First-principles data

Crystal & Space group & Method & Result \\
\hline
RhPt5 & No. 123 & DFT-r2SCAN & log moment slope with log volume 4.83; hydrostatic bulk modulus 261 GPa \\
La11Ru4Cd9 & Cmmm & DFT-r2SCAN & ratio of the second-greatest to the greatest of the three principal plasma energies 0.73; share of sunlight that a flat surface absorbs 40 %; transmittance of daylight through a film 10 nm thick 25 %; plasmonic quality −ε1/ε2 at 633 nm 0.19; reflectance at 633 nm 58 %; contrast of the reflectance between polarisations at 633 nm 5 points \\